Calculated properties

| formula | system | method | energy of mixing from CdZnCl4 and HgZnCl4 as such sheets [meV/atom] |
|---|---|---|---|
| CdHgZn2Cl8 | sheet | PET-OMAD-S+D3(BJ) (machine-learned potential) | 0.032 |